DFT results

| Formula | Space group | Case | expt. | Theory | Result |
|---|---|---|---|---|---|
| Mg4PtSi2 | No. 166 | - | - | DFT (r2SCAN) | formation energy relative to the convex hull 106 meV atom⁻¹; crystal binding energy relative to isolated atoms 3.48 eV/atom; electronic density of states at the Fermi level N(EF) 0.38 per eV per atom; unrenormalised electronic heat capacity coefficient 6.23 mJ/(mol K²); D_calc 4.10 g/cm^3; ΔHf (incl. SOC) -0.351 eV/atom |
| Ba5LaS6 | No. 12 | - | - | r²SCAN+rVV10 | formation energy relative to the convex hull 18 meV atom⁻¹; crystal binding energy relative to isolated atoms 5.25 eV/atom; electronic density of states at the Fermi level N(EF) 0.23 per eV per atom; unrenormalised electronic heat capacity coefficient 6.5 mJ/(mol K²); D_calc 4.55 g/cm^3 |
| In4Bi3Sb | No. 215 | - | - | DFT (PBEsol) | isotropically averaged linear thermal expansion coefficient (TEC) at 300 K 4.324 ppm/K; Grüneisen parameter at 300 K 0.443; Cp (300 K) 195.36 J/(mol K); entropy at 298.15 K 395.04 J/(mol K) |
| Ti4CrMoNi2 | No. 123 | - | - | PBEsol+DMFT | Sommerfeld coefficient γ 25.240 mJ/(mol K²) |
| La2Ni4Ge3As | No. 99 | - | - | DFT (r2SCAN) | formation energy relative to the convex hull 43 meV atom⁻¹; crystal binding energy relative to isolated atoms 4.86 eV/atom; electronic density of states at the Fermi level N(EF) 0.65 per eV per atom; unrenormalised electronic heat capacity coefficient 15.2 mJ/(mol K²); D_calc 7.74 g/cm^3 |
| LaCuBN | No. 129 | - | - | DFT (r2SCAN) | formation energy relative to the convex hull 103 meV atom⁻¹; crystal binding energy relative to isolated atoms 5.58 eV/atom; electronic density of states at the Fermi level N(EF) 0.42 per eV per atom; unrenormalised electronic heat capacity coefficient 4.00 mJ/(mol K²); D_calc 6.93 g/cm^3 |
| Sc2Ru3Co | No. 166 | +2% axial strain in the [0001] direction | - | PBEsol+DMFT | Sommerfeld coefficient γ 16.092 mJ/(mol K²) |
| MoCr2PtN | P4/mmm | - | - | DFT (r2SCAN) | formation energy relative to the convex hull 117 meV atom⁻¹; crystal binding energy relative to isolated atoms 5.03 eV/atom; electronic density of states at the Fermi level N(EF) 0.60 per eV per atom; unrenormalised electronic heat capacity coefficient 7.05 mJ/(mol K²); D_calc 10.75 g/cm^3; ΔHf (incl. SOC) -0.417 eV/atom |
| BeO | P63/m | - | BeO (P63mc): linear thermal expansion coefficient = 8.9 10⁻⁶/K (ceramic, 298 to 1273 K, nominally 99.5% pure), standard entropy = 14 J/(mol K) (298 K); BeO (alpha, P63mc): heat capacity = 25.8 J/(mol K) (300 K); BeO (bromellite, P63mc): Grüneisen parameter = 1.27 (298 K) | DFT (PBEsol) | lowest zone-center optical phonon frequency (negative if imaginary) 238.2 cm⁻¹; isotropically averaged linear thermal expansion coefficient (TEC) at 300 K 3.670 ppm/K; Grüneisen parameter at 300 K 0.696; Cp (300 K) 26.84 J/(mol K); entropy at 298.15 K 16.758 J/(mol K) |
| Sc3TiN4 | No. 221 | element: Ti | - | r²SCAN, harmonic | high-to-low edge ratio of the lowest-lying vibrational band gap at the r2SCAN level (1 if no gap opens) 1; r2SCAN ZPE 72.3 meV atom⁻¹; phonon entropy at 298 K calculated with r2SCAN 120.0 J/(mol K); Ti phonon band center from r2SCAN 224 cm⁻¹; titanium mean force constant ⟨F⟩ calculated with r2SCAN 165 N/m; one-dimensional root-mean-square displacement of titanium at 0 K from r2SCAN 0.0421 Å |
| antifluorite Be2B | - | - | density = 1.89 g/cm³ (cubic) | DFT (r2SCAN) | formation energy relative to the convex hull 106 meV atom⁻¹; crystal binding energy relative to isolated atoms 4.54 eV/atom; electronic density of states at the Fermi level N(EF) 0.24 per eV per atom; unrenormalised electronic heat capacity coefficient 1.68 mJ/(mol K²); D_calc 2.01 g/cm^3 |
| AgCdCr4Se8 | No. 216 | - | - | DFT (r2SCAN) | formation energy relative to the convex hull 4 meV atom⁻¹; crystal binding energy relative to isolated atoms 3.46 eV/atom; electronic density of states at the Fermi level N(EF) 0.35 per eV per atom; unrenormalised electronic heat capacity coefficient 11.6 mJ/(mol K²); D_calc 5.67 g/cm^3 |
| NbRuIrZn | No. 216 | - | - | DFT (r2SCAN) | formation energy relative to the convex hull 0.0 meV atom⁻¹; crystal binding energy relative to isolated atoms 5.84 eV/atom; electronic density of states at the Fermi level N(EF) 0.05 per eV per atom; unrenormalised electronic heat capacity coefficient 0.52 mJ/(mol K²); D_calc 12.78 g/cm^3; ΔHf (incl. SOC) -0.500 eV/atom |
| NbWMoSe6 | P3m1 | - | - | PBEsol+DMFT | Sommerfeld coefficient γ 7.875 mJ/(mol K²) |
| MoSi2-type Zr2Pd | No. 139 | - | Zr2Pd (amorphous): density = 7.84 g/cm³ (melt-spun metallic glass, nominal composition) | DFT (r2SCAN) | formation energy relative to the convex hull 0.0 meV atom⁻¹; crystal binding energy relative to isolated atoms 5.65 eV/atom; electronic density of states at the Fermi level N(EF) 0.61 per eV per atom; unrenormalised electronic heat capacity coefficient 4.32 mJ/(mol K²); D_calc 7.99 g/cm^3 |
| CdCo2P2 | No. 139 | under biaxial strain of +1.5% in the (100) plane, other dimensions fixed | - | PBEsol+DMFT | Sommerfeld coefficient γ 13.675 mJ/(mol K²) |